DFT results

ZnS0.625Te0.375/Zn0.1875Mg0.8125S on GaAs(001); HSE06 with spin–orbit coupling; electron barrier from ZnS0.625Te0.375 into Zn0.1875Mg0.8125S: 0.267 eV; hole barrier from ZnS0.625Te0.375 into Zn0.1875Mg0.8125S: 1.862 eV; calculated energy gap of ZnS0.625Te0.375: 2.030 eV; calculated energy gap of Zn0.1875Mg0.8125S: 4.159 eV
InP/In0.625Ga0.375As0.4375P0.5625 on InP(001); HSE06 with spin–orbit coupling; electron barrier from InP into In0.625Ga0.375As0.4375P0.5625: -0.109 eV; hole barrier from InP into In0.625Ga0.375As0.4375P0.5625: -0.268 eV; calculated energy gap of InP: 1.384 eV; calculated energy gap of In0.625Ga0.375As0.4375P0.5625: 1.007 eV
InAs/In0.3125Al0.125Ga0.5625As0.5Sb0.5 heterojunction on InAs0.625P0.375(001); HSE06 with spin–orbit coupling; electron barrier from InAs into In0.3125Al0.125Ga0.5625As0.5Sb0.5: 0.563 eV; hole barrier from InAs into In0.3125Al0.125Ga0.5625As0.5Sb0.5: -0.282 eV; calculated energy gap of InAs: 0.312 eV; calculated energy gap of In0.3125Al0.125Ga0.5625As0.5Sb0.5: 0.593 eV
GaAsP (P content 25%)/InAlP (In content 50%) heterojunction on GaAs(001); HSE06 with spin–orbit coupling; electron barrier from GaAs0.75P0.25 into In0.5Al0.5P: 0.008 eV; hole barrier from GaAs0.75P0.25 into In0.5Al0.5P: 0.685 eV; calculated energy gap of GaAs0.75P0.25: 1.506 eV; calculated energy gap of In0.5Al0.5P: 2.199 eV